Calculated properties

LDA gives ScGeTe3 (P21/m) a unit cell volume of 279.7 Å³, a number of formula units Z of 2 and a volume per atom of 27.97 Å³.
PBEsol predicts that AlGa3PSb3 (Amm2) has a unit cell volume of 424.2 Å³, a number of atoms in the cell of 16 and a volume per atom of 26.51 Å³.
HSE06+D3 gives BaS2 (P63/mmc) a unit cell volume (6 atoms) of 195.8 Å³ and a volume per atom of 32.64 Å³.
PBE+D3(BJ) predicts that BiSb3Se3Te3 (R3m) has a unit cell volume (hexagonal axes, 30 atoms) of 875.6 Å³.
r2SCAN predicts that Mo2BaO5 (P2/m) has a unit cell volume (8 atoms) of 98.40 Å³.
HSE12s predicts that CrLaSi2 (Cmcm) (remark: not the ground state; doubtful) has a unit cell volume (16 atoms) of 330.5 Å³.
PBEsol predicts that CuAl2Si (P63/mmc) has a unit cell volume of 121.4 Å³, a number of atoms in the cell of 8 and a volume per atom of 15.17 Å³.
SevenNet-0 (machine-learned potential) predicts that FeBi2SnO6 (R3) has a unit cell volume (hexagonal axes) of 419.3 Å³ and a number of atoms in the cell of 30.
HSE06 predicts that Ta2WMo5 (Fmmm) has a unit cell volume of 512.2 Å³ and a number of formula units Z of 4.
PBEsol predicts that BiSnIn (F-43m) has a unit cell volume (12 atoms) of 389.1 Å³.
LDA predicts that AuNb8 (I4/mmm) has a unit cell volume of 309.1 Å³ and a number of formula units Z of 2.
r2SCAN predicts that SnZrTe (P4/nmm) has a unit cell volume (6 atoms) of 147.4 Å³.
r2SCAN+U predicts that WCrMnO6 (P42nm) has a unit cell volume of 190.3 Å³ and a number of formula units Z of 2.
r2SCAN+rVV10 predicts that Be4SnS4 (I41md) has a unit cell volume of 578.5 Å³ and a number of formula units Z of 4.
PBEsol predicts that Ag3Pd3AuSb (Pmmm) has a unit cell volume of 130.5 Å³ and a number of atoms in the cell of 8.
r2SCAN predicts that Ti3Po2O10 (P1) has a unit cell volume of 185.2 Å³, a number of formula units Z of 1 and a volume per atom of 12.35 Å³.
r2SCAN+U+rVV10 predicts that Mn4AsCl5 (P2/m) has a unit cell volume of 565.8 Å³ and a number of formula units Z of 2.
MACE-MPA-0 (machine-learned potential) gives GaCo2LiO4 (I-42m) (remark: not the ground state) a unit cell volume of 188.8 Å³ and a number of formula units Z of 2.
r2SCAN gives NbZr2C2N (P-3m1) a unit cell volume (6 atoms) of 72.70 Å³.
PET-OMat-S (machine-learned potential) predicts that Ni4PtFe (C2/m) has a unit cell volume of 141.7 Å³ and a number of atoms in the cell of 12.
PBE gives Sm3FeGaS7 (P63) a unit cell volume (24 atoms) of 513.8 Å³.
PET-OMat-S (machine-learned potential) gives FeZrSr2O6 (Fm-3m) a unit cell volume (40 atoms) of 525.3 Å³.
r2SCAN+U gives BeMnO2 (Pca21) a unit cell volume (32 atoms) of 304.0 Å³.
PBEsol predicts that Sn4Cu2Ag (C2/m) has a unit cell volume (Z = 2) of 288.2 Å³.
r2SCAN predicts that Al4Fe4Si (P4/m) has a unit cell volume (9 atoms) of 115.5 Å³.
LDA gives Y2Se3 (P21/m) a unit cell volume of 270.0 Å³, a number of formula units Z of 2 and a volume per atom of 27.00 Å³.
revPBE predicts that Cs2PdSe8 (I41/acd) has a unit cell volume (88 atoms) of 3595 Å³ and a volume per atom of 40.85 Å³.
r2SCAN gives Cu2RbCsF6 (I422) a unit cell volume (20 atoms) of 306.5 Å³ and a volume per atom of 15.33 Å³.
PBEsol gives Co3W3Ge2Si (P-6) a unit cell volume (9 atoms) of 115.9 Å³.
PBE gives Na6TaNbO16 (C2) a unit cell volume (48 atoms) of 627.3 Å³ and a volume per atom of 13.07 Å³.
r2SCAN predicts that Pt2LaGe (Cmcm) has a unit cell volume of 331.5 Å³ and a number of formula units Z of 4.
PET-MAD-S 1.6 (machine-learned potential) gives ordered K0.6Na0.4Br (I4/mmm) a unit cell volume (20 atoms) of 647.4 Å³.